First-principles data

| Compound | Symmetry | Functional | Result |
|---|---|---|---|
| Nb$_{4}$W$_{5}$ | I4/mmm | DFT-r2SCAN | ε$_{2}$ at 0.5 eV excluding the intraband (Drude) term 79; ε$_{2}$ at 0.75 eV excluding the intraband (Drude) term 50; ε$_{2}$ at 1 eV excluding the intraband (Drude) term 36; ε$_{2}$ at 1.25 eV excluding the intraband (Drude) term 29; ε$_{2}$ at 1.5 eV excluding the intraband (Drude) term 26; ε$_{2}$ at 2 eV excluding the intraband (Drude) term 23 |
| Ca$_{3}$Au$_{4}$Sb$_{2}$ | C2/m | DFT-r2SCAN | ε$_{2}$ at 0.5 eV excluding the intraband (Drude) term 24; ε$_{2}$ at 0.75 eV excluding the intraband (Drude) term 13; ε$_{2}$ at 1 eV excluding the intraband (Drude) term 11; ε$_{2}$ at 1.25 eV excluding the intraband (Drude) term 9.8; ε$_{2}$ at 1.5 eV excluding the intraband (Drude) term 9.4; ε$_{2}$ at 2 eV excluding the intraband (Drude) term 26 |
| Nb$_{2}$Ni$_{3}$Ir$_{3}$ | Pmmm | DFT-r2SCAN | ε$_{2}$ at 0.5 eV excluding the intraband (Drude) term 67; ε$_{2}$ at 0.75 eV excluding the intraband (Drude) term 53; ε$_{2}$ at 1 eV excluding the intraband (Drude) term 38; ε$_{2}$ at 1.25 eV excluding the intraband (Drude) term 38; ε$_{2}$ at 1.5 eV excluding the intraband (Drude) term 41; ε$_{2}$ at 2 eV excluding the intraband (Drude) term 46 |
| cubic SmH$_{2}$ | - | DFT-r2SCAN | ε$_{2}$ at 0.5 eV excluding the intraband (Drude) term 0.00; ε$_{2}$ at 0.75 eV excluding the intraband (Drude) term 0.00; ε$_{2}$ at 1 eV excluding the intraband (Drude) term 0.00; ε$_{2}$ at 1.25 eV excluding the intraband (Drude) term 0.00; ε$_{2}$ at 1.5 eV excluding the intraband (Drude) term 0.00; ε$_{2}$ at 2 eV excluding the intraband (Drude) term 1.6 |
| FeCuZn$_{2}$ | R$\bar{3}$m | DFT-r2SCAN | ε$_{2}$ at 3 eV excluding the intraband (Drude) term 14; ε$_{2}$ at 5 eV excluding the intraband (Drude) term 6.3 |
| VW$_{2}$Ir$_{3}$ | Pmmm | DFT-r2SCAN | ε$_{2}$ at 3 eV excluding the intraband (Drude) term 26; ε$_{2}$ at 5 eV excluding the intraband (Drude) term 14 |
| Ba$_{2}$Pd$_{6}$AlAs | R$\bar{3}$m | DFT-r2SCAN | ε$_{2}$ at 3 eV excluding the intraband (Drude) term 9.6; ε$_{2}$ at 5 eV excluding the intraband (Drude) term 4.9 |
| Hf$_{2}$ZrPd | P4/mmm | DFT-r2SCAN | ε$_{2}$ at 3 eV excluding the intraband (Drude) term 12; ε$_{2}$ at 5 eV excluding the intraband (Drude) term 12 |
| Co$_{3}$AlSi$_{5}$ | C2/c | DFT-r2SCAN | ε$_{2}$ at 3 eV excluding the intraband (Drude) term 10; ε$_{2}$ at 5 eV excluding the intraband (Drude) term 8.4 |
| Y3GeN2 | P63/mmc | DFT-r2SCAN | ε$_{2}$ at 3 eV excluding the intraband (Drude) term 6.4; ε$_{2}$ at 5 eV excluding the intraband (Drude) term 5.8 |
| LaCu2 | P6/mmm | DFT-r2SCAN | ε$_{2}$ at 3 eV excluding the intraband (Drude) term 9.4; ε$_{2}$ at 5 eV excluding the intraband (Drude) term 4.9 |
| La7Bi3N2 | I4/mmm | r²SCAN+rVV10 | ε$_{2}$ at 3 eV excluding the intraband (Drude) term 11; ε$_{2}$ at 5 eV excluding the intraband (Drude) term 9.9 |
| Ti$_{3}$MoNi | Cmcm | DFT-r2SCAN | ε$_{2}$ at 3 eV excluding the intraband (Drude) term 21; ε$_{2}$ at 5 eV excluding the intraband (Drude) term 11 |
| SrCu$_{3}$Zn$_{2}$ | Cmcm | DFT-r2SCAN | ε$_{2}$ at 0.5 eV excluding the intraband (Drude) term 84; ε$_{2}$ at 0.75 eV excluding the intraband (Drude) term 53; ε$_{2}$ at 1 eV excluding the intraband (Drude) term 43; ε$_{2}$ at 1.25 eV excluding the intraband (Drude) term 38; ε$_{2}$ at 1.5 eV excluding the intraband (Drude) term 28; ε$_{2}$ at 2 eV excluding the intraband (Drude) term 13 |
| Hf3NiAu2Al3 | P-62m | DFT-r2SCAN | ε$_{2}$ at 3 eV excluding the intraband (Drude) term 14; ε$_{2}$ at 5 eV excluding the intraband (Drude) term 10 |
| Ac$_{2}$AgO$_{4}$ | I4/mmm | DFT-r2SCAN | ε$_{2}$ at 0.5 eV excluding the intraband (Drude) term 0.00; ε$_{2}$ at 0.75 eV excluding the intraband (Drude) term 0.29; ε$_{2}$ at 1 eV excluding the intraband (Drude) term 0.18; ε$_{2}$ at 1.25 eV excluding the intraband (Drude) term 0.31; ε$_{2}$ at 1.5 eV excluding the intraband (Drude) term 0.66; ε$_{2}$ at 2 eV excluding the intraband (Drude) term 0.51 |